Task: estimate the DFT-PBEsol result for tetragonal La2FeVO6 (space group P4/mmm).
Answer: conventional cell volume 112.2 Å³ and number of formula units Z 1

Task: estimate the SevenNet-l3i5 (machine-learned potential) result for MgSe (space group R3m).
Answer: volume of the conventional unit cell (hexagonal axes, Z = 12) 648.5 Å³

Task: estimate the r2SCAN+SOC result for tetragonal Cd4SnS5 (space group I4/mmm).
Answer: unit-cell volume (Z = 2) 421.3 Å³

Task: estimate the r2SCAN+rVV10 result for tetragonal Sn2MoO4 (space group P4/nmm).
Answer: cell volume (Z = 2) 211.4 Å³ and volume per atom 15.10 Å³